DFT results

α-potassium hydrogen fluoride (I4/mcm) / r2SCAN+rVV10 / formation energy per atom -2.5 eV/atom; vs measured: formation enthalpy = -219.98 kcal/mol (298 K)
PdY₂Cs₃Sb₃ (Pmmn) / r2SCAN+rVV10 / formation energy per atom -0.9 eV/atom